Simulation summary

* PSn5Te4 (space group Imm2): r²SCAN+rVV10 distance to the convex hull 59 meV atom⁻¹, energy of cohesion 3.27 eV atom⁻¹, density of states at the Fermi level 0.37 per eV per atom, bare Sommerfeld coefficient 8.6 mJ/(mol K²), mass per unit volume 6.30 g cm⁻³, formation energy E_f calculated with spin–orbit coupling (SOC) -0.171 eV atom⁻¹
* Ti4AuZnC2 (space group P-6m2): r²SCAN distance to the convex hull 56 meV atom⁻¹, energy of cohesion 5.53 eV atom⁻¹, density of states at the Fermi level 0.68 per eV per atom, bare Sommerfeld coefficient 12.72 mJ/(mol K²), mass per unit volume 7.21 g cm⁻³, formation energy E_f calculated with spin–orbit coupling (SOC) -0.683 eV atom⁻¹
* Co7Cr (space group P-6m2): r²SCAN distance to the convex hull 108 meV atom⁻¹, energy of cohesion 4.46 eV atom⁻¹, density of states at the Fermi level 0.80 per eV per atom, bare Sommerfeld coefficient 15.12 mJ/(mol K²), mass per unit volume 8.88 g cm⁻³
* HfNbTa14 (space group Cmmm): r²SCAN distance to the convex hull 39 meV atom⁻¹, energy of cohesion 7.73 eV atom⁻¹, density of states at the Fermi level 1.30 per eV per atom, bare Sommerfeld coefficient 49.0 mJ/(mol K²), mass per unit volume 15.96 g cm⁻³, formation energy E_f calculated with spin–orbit coupling (SOC) 0.030 eV atom⁻¹
* La2NiAg (space group P4/mmm): PBEsol+DMFT γel 11.816 mJ/(mol K²)
* FeNi3Pd (space group P-1): r²SCAN distance to the convex hull 73 meV atom⁻¹, energy of cohesion 4.59 eV atom⁻¹, density of states at the Fermi level 0.67 per eV per atom, bare Sommerfeld coefficient 7.90 mJ/(mol K²), mass per unit volume 9.53 g cm⁻³
* CoCuSn4(1 0 1) surface (space group P4/mmm), 3.6 Å thick film: PBEsol+DMFT γel 28.098 mJ/(mol K²)
* BaCo4O12Sb2 (space group I4/m): r²SCAN+U vibrational entropy at 50 K 17 J/(mol K), vibrational entropy at 100 K 63 J/(mol K), vibrational entropy at 200 K 179 J/(mol K), vibrational entropy at 298 K 294 J/(mol K), vibrational entropy at 600 K 564 J/(mol K), vibrational entropy at 1000 K 790 J/(mol K)
* O2Ti3VZr2 (space group Imm2), -3.6% uniaxial deformation along [010], cell otherwise fixed: PBEsol+DMFT γel 14.144 mJ/(mol K²)
* WCuSi (space group C2/m): PET-MAD, harmonic, on a structure that the potential relaxed and DFT didn't first phononic band gap edge ratio from a machine-learned interatomic potential (upper/lower, 1 when there is no gap) 1.03, zero-point energy from a machine-learned potential 39.1 meV atom⁻¹, MLIP vibrational entropy S_vib at 298 K 84.9 J/(mol K)
* N2WZn (space group P6_3/mmc): r²SCAN heat capacity at 50 K and constant volume 11.2 J/(mol K), heat capacity at 100 K and constant volume 32.0 J/(mol K), heat capacity at 200 K and constant volume 58.4 J/(mol K), heat capacity at 298 K and constant volume 74.8 J/(mol K), heat capacity at 600 K and constant volume 92.0 J/(mol K), heat capacity at 1000 K and constant volume 96.8 J/(mol K)
* Co5PdNi2 (space group R3m): PBEsol+DMFT γel 130.80 mJ/(mol K²)